Computed values

SrIrGaO6 in P312
functional: r2SCAN
cell volume V (9 atoms): 122.8 Å³

CeP2S7Tl2 in P2_1/c, monoclinic
functional: r2SCAN+rVV10
unit cell volume: 1205 Å³
number of atoms in the cell: 48

F6NiSr in R-3m, rhombohedral
functional: r2SCAN+U
cell volume (hexagonal axes): 289.7 Å³
number of formula units Z: 3
volume per atom: 12.07 Å³

CuNaO in F-43m, cubic
functional: SevenNet-0 (machine-learned potential)
volume of the unit cell: 151.6 Å³
number of atoms in the cell: 12